DFT results

Calculations on MgTi2O4 in P1 with r²SCAN+U yield a theoretical band gap of 1.0 eV. With HSE06, we obtain for Sm4Cd2PdPtO12 in P21/c (remark: 4f levels left out) a theoretical band gap of 2.4 eV. With r²SCAN with HSE06 band edges, we obtain for Mo on Bi's site in Bi10Mo3O24 in C2 (site 4c at 0.24 0.48 0.81) (remark: From another starting structure this defect rearranged the whole cell, so a lower form exists, its energies are upper limits, and its levels may be wrong) a zero phonon line (hole capture at charge 0) of 2.51 eV, a relaxation energy (hole capture at charge 0) of 0.87 eV, a mean phonon energy (hole capture at charge 0) of 63 meV, a classical barrier to nonradiative capture (hole capture at charge 0) of 0.76 eV, an emission peak if radiative (hole capture at charge 0) of 1.63 eV and an emission width at 300 K (hole capture at charge 0) of 0.60 eV. Calculations on Sr2TeSeV4O16 in C2/m (at 6 GPa) with r2SCAN yield a mean electron mass of 1.23 electron masses. With HSE06, we obtain for the (110) surface of Pd3Zn2O8 in C2/m (10.0 Å film) a theoretical band gap of 1.7 eV. Calculations on HfCr2Pt9 intermetallic in P4/mmm with r2SCAN yield a site moments (Cr) of 3.17 μB. With r2SCAN, we obtain for AgGa5Al2 intermetallic in P1 an electrons per atom (filled shells, Ag 4d) of 9.7, a band centre from the Fermi level (filled shells, Ag 4d) of -5.57 eV, an electrons per atom (filled shells, Ga 4s) of 1.2, a band centre from the Fermi level (filled shells, Ga 4s) of -5.87 eV, an electrons per atom (filled shells, Ga 4p) of 2.0 and a band centre from the Fermi level (filled shells, Ga 4p) of -4.06 eV. With HISS, we obtain for wurtzite-derived zinc silicon nitride a theoretical band gap by HISS of 5.79 eV and a theoretical excess of the least direct gap over the band gap by HISS of 0.30 eV. Calculations on MgGeTeO6 in P-31c with r2SCAN yield a mean Bader basin volume (Mg) of 5.1 Å³, a mean Bader basin volume (Ge) of 6.0 Å³, a mean Bader basin volume (Te) of 8.3 Å³ and a mean Bader basin volume (O) of 13.0 Å³. With SevenNet-0 (machine-learned potential), we obtain for the lanthanum bismuth oxide LaBiO4 in I41/a a volume of 15 Å³ per atom. With r2SCAN, we obtain for Sc4Co3Ni intermetallic in P4/mmm a states at the Fermi level per eV per atom of its element (Sc 3d) of 0.32, a states at the Fermi level per eV per atom of its element (Co 3d) of 0.13 and a states at the Fermi level per eV per atom of its element (Ni 3d) of 0.11. Calculations on Sc8CoAg2 in C2/m with r2SCAN yield an elastic constant (C46) of 3.8 GPa.